DFT results

At the vdW-DF2 level, AuH4WNS4 (No. 82) shows a unit cell volume of 401.6 Å³ and a number of atoms in the cell of 22.

At the PBEsol level, In2SbGaAlAs5 (No. 8) shows a unit cell volume (20 atoms) of 527.4 Å³.

At the r2SCAN level, intermetallic Sr6CuAg3 (No. 11) shows a cell volume V (Z = 2) of 731.4 Å³.

At the vdW-DF2 level, PdSb2 (palladium diantimonide) (No. 58) shows a volume of the conventional unit cell (Z = 2) of 164.5 Å³.

According to r2SCAN, In4NP3 (No. 160) has a unit cell volume (hexagonal axes) of 554.1 Å³ and a number of formula units Z of 3.

According to HISS+SOC, monoclinic tungstia (No. 14) has a volume of the unit cell of 433.1 Å³ and a number of formula units Z of 8.

According to r²SCAN+U, PtMoO4 (I-4) has a conventional cell volume (Z = 2) of 190.2 Å³.

At the r²SCAN+rVV10 level, NaSb3O4Br2 (No. 38) shows a unit cell volume of 355.0 Å³, a number of atoms in the cell of 20 and a volume per atom of 17.75 Å³.

According to LDA, bismuth niobium selenide (BiNbSe4) (No. 31) has a cell volume V of 303.1 Å³, a number of formula units Z of 2 and a volume per atom of 25.26 Å³.

At the PBEsol level, aluminum gallium phosphide (Al2GaP3) (No. 156) shows a volume of the conventional unit cell (Z = 1) of 122.1 Å³ and a volume per atom of 20.35 Å³.

At the r2SCAN level, intermetallic Mg2CuZn3 (No. 194) shows a cell volume V of 184.8 Å³ and a number of atoms in the cell of 12.

At the r²SCAN+rVV10 level, C19H24Cl2N2O9 (No. 1) shows a unit cell volume of 522.5 Å³ and a number of atoms in the cell of 56.